Simulation summary

compound; symmetry; system; method; remark; result
CdI2-type silicon disulfide; -; free carriers (electrons); HSE06 + SOC; -; "S at carrier concentration 1e+18 cm⁻³ and T = 600 K -660 μV/K; S at carrier concentration 1e+19 cm⁻³ and T = 600 K -462 μV/K; S at carrier concentration 1e+20 cm⁻³ and T = 600 K -265 μV/K; S at carrier concentration 1e+21 cm⁻³ and T = 600 K -88 μV/K"
rhombohedral tin disulfide; R-3m; free carriers (electrons); HSE06 + SOC; -; "S at carrier concentration 1e+18 cm⁻³ and T = 600 K -627 μV/K; S at carrier concentration 1e+19 cm⁻³ and T = 600 K -429 μV/K; S at carrier concentration 1e+20 cm⁻³ and T = 600 K -233 μV/K; S at carrier concentration 1e+21 cm⁻³ and T = 600 K -66 μV/K"
tetragonal ordered MgSe0.5S0.5; P-4m2; mobile holes (h⁺); HSE06 + SOC; -; "S at carrier concentration 1e+18 cm⁻³ and T = 600 K 758 μV/K; S at carrier concentration 1e+19 cm⁻³ and T = 600 K 560 μV/K; S at carrier concentration 1e+20 cm⁻³ and T = 600 K 367 μV/K; S at carrier concentration 1e+21 cm⁻³ and T = 600 K 191 μV/K"
tetragonal potassium tetrabromopalladate(II); P4/mmm; free carriers (electrons); r²SCAN + SOC; -; "S at carrier concentration 1e+18 cm⁻³ and T = 600 K -619 μV/K; S at carrier concentration 1e+19 cm⁻³ and T = 600 K -422 μV/K; S at carrier concentration 1e+20 cm⁻³ and T = 600 K -231 μV/K; S at carrier concentration 1e+21 cm⁻³ and T = 600 K -73 μV/K"
NiRhAs; P4/nmm; holes; r²SCAN + SOC; The undoped crystal's own electrons and holes change the coefficient by 10 μV/K or more up to 10²¹ per cm³ at 300 K, up to 10²¹ at 600 K and up to 10²¹ at 900 K, and the second set's often at heavier doping and lower temperature too. Those values, of which some even have their sign reversed, hang on the overlap, and on giving electrons and holes the same relaxation time. r2SCAN can close a real gap. HSE06 gives these bands no gap; "S at carrier concentration 1e+18 cm⁻³ and T = 600 K -10 μV/K; S at carrier concentration 1e+19 cm⁻³ and T = 600 K -10 μV/K; S at carrier concentration 1e+20 cm⁻³ and T = 600 K -10 μV/K; S at carrier concentration 1e+21 cm⁻³ and T = 600 K -12 μV/K"
cubic cesium bismuthide; Fm-3m; free carriers (electrons); r²SCAN + SOC; The undoped crystal's own electrons and holes change the coefficient by 10 μV/K or more up to 10¹⁸ per cm³ at 900 K, and the second set's often at heavier doping and lower temperature too. Those values hang on the gap, and on giving electrons and holes the same relaxation time. r2SCAN usually makes a gap too narrow. HSE06 gives these bands a gap of 0.54 eV; "S at carrier concentration 1e+18 cm⁻³ and T = 600 K -354 μV/K; S at carrier concentration 1e+19 cm⁻³ and T = 600 K -176 μV/K; S at carrier concentration 1e+20 cm⁻³ and T = 600 K -95 μV/K"
tetragonal La4YN5; I4; mobile holes (h⁺); r²SCAN + SOC; The undoped crystal's own electrons and holes change the coefficient by 10 μV/K or more up to 10¹⁹ per cm³ at 600 K and up to 10²⁰ at 900 K, and the second set's often at heavier doping and lower temperature too. Those values, of which some even have their sign reversed, hang on the gap, and on giving electrons and holes the same relaxation time. r2SCAN usually makes a gap too narrow. HSE06 gives these bands a gap of 0.92 eV; "S at carrier concentration 1e+18 cm⁻³ and T = 600 K 88 μV/K; S at carrier concentration 1e+19 cm⁻³ and T = 600 K 492 μV/K; S at carrier concentration 1e+20 cm⁻³ and T = 600 K 320 μV/K; S at carrier concentration 1e+21 cm⁻³ and T = 600 K 142 μV/K"
monoclinic TiSnO4; Cm; free carriers (electrons); HSE06 + SOC; -; "S at carrier concentration 1e+18 cm⁻³ and T = 600 K -620 μV/K; S at carrier concentration 1e+19 cm⁻³ and T = 600 K -423 μV/K; S at carrier concentration 1e+20 cm⁻³ and T = 600 K -234 μV/K; S at carrier concentration 1e+21 cm⁻³ and T = 600 K -87 μV/K"
orthorhombic Sr2CaO3; Fddd; free carriers (electrons); r²SCAN + SOC; -; "S at carrier concentration 1e+18 cm⁻³ and T = 600 K -612 μV/K; S at carrier concentration 1e+19 cm⁻³ and T = 600 K -414 μV/K; S at carrier concentration 1e+20 cm⁻³ and T = 600 K -222 μV/K; S at carrier concentration 1e+21 cm⁻³ and T = 600 K -69 μV/K"
cubic Tl3VSe4; I-43m; mobile holes (h⁺); r²SCAN + SOC; -; "S at carrier concentration 1e+18 cm⁻³ and T = 600 K 780 μV/K; S at carrier concentration 1e+19 cm⁻³ and T = 600 K 581 μV/K; S at carrier concentration 1e+20 cm⁻³ and T = 600 K 383 μV/K; S at carrier concentration 1e+21 cm⁻³ and T = 600 K 186 μV/K"
SrCaAs2; P-62m; electrons; r²SCAN + SOC; The undoped crystal's own electrons and holes change the coefficient by 10 μV/K or more up to 10¹⁸ per cm³ at 300 K, up to 10¹⁹ at 600 K and up to 10²⁰ at 900 K, and the second set's often at heavier doping and lower temperature too. Those values hang on the gap, and on giving electrons and holes the same relaxation time. r2SCAN usually makes a gap too narrow. HSE06 gives these bands a gap of 0.57 eV; "S at carrier concentration 1e+18 cm⁻³ and T = 600 K -244 μV/K; S at carrier concentration 1e+19 cm⁻³ and T = 600 K -352 μV/K; S at carrier concentration 1e+20 cm⁻³ and T = 600 K -255 μV/K; S at carrier concentration 1e+21 cm⁻³ and T = 600 K -64 μV/K"
monoclinic zirconium trisulfide; P2_1/m; free carriers (electrons); r²SCAN + SOC; -; "S at carrier concentration 1e+18 cm⁻³ and T = 600 K -606 μV/K; S at carrier concentration 1e+19 cm⁻³ and T = 600 K -408 μV/K; S at carrier concentration 1e+20 cm⁻³ and T = 600 K -214 μV/K; S at carrier concentration 1e+21 cm⁻³ and T = 600 K -77 μV/K"
triclinic Ag9GaS6; P1; mobile holes (h⁺); HSE06 + SOC; -; "S at carrier concentration 1e+18 cm⁻³ and T = 600 K 667 μV/K; S at carrier concentration 1e+19 cm⁻³ and T = 600 K 470 μV/K; S at carrier concentration 1e+20 cm⁻³ and T = 600 K 277 μV/K; S at carrier concentration 1e+21 cm⁻³ and T = 600 K 119 μV/K"
orthorhombic tungsten trioxide; Pnma; free carriers (electrons); HSE06 + SOC; -; "S at carrier concentration 1e+18 cm⁻³ and T = 600 K -617 μV/K; S at carrier concentration 1e+19 cm⁻³ and T = 600 K -424 μV/K; S at carrier concentration 1e+20 cm⁻³ and T = 600 K -252 μV/K; S at carrier concentration 1e+21 cm⁻³ and T = 600 K -87 μV/K"
SrLaCuTe2S; Cmcm; electrons; r²SCAN + SOC; The undoped crystal's own electrons and holes change the coefficient by 10 μV/K or more up to 10¹⁸ per cm³ at 900 K, and the second set's often at heavier doping and lower temperature too. Those values hang on the gap, and on giving electrons and holes the same relaxation time. r2SCAN usually makes a gap too narrow. HSE06 gives these bands a gap of 1.07 eV; "S at carrier concentration 1e+18 cm⁻³ and T = 600 K -517 μV/K; S at carrier concentration 1e+19 cm⁻³ and T = 600 K -321 μV/K; S at carrier concentration 1e+20 cm⁻³ and T = 600 K -142 μV/K; S at carrier concentration 1e+21 cm⁻³ and T = 600 K -42 μV/K"
tetragonal SrZnSbF; P4/nmm; mobile holes (h⁺); HSE06 + SOC; -; "S at carrier concentration 1e+18 cm⁻³ and T = 600 K 51 μV/K; S at carrier concentration 1e+19 cm⁻³ and T = 600 K 340 μV/K; S at carrier concentration 1e+20 cm⁻³ and T = 600 K 191 μV/K; S at carrier concentration 1e+21 cm⁻³ and T = 600 K 75 μV/K"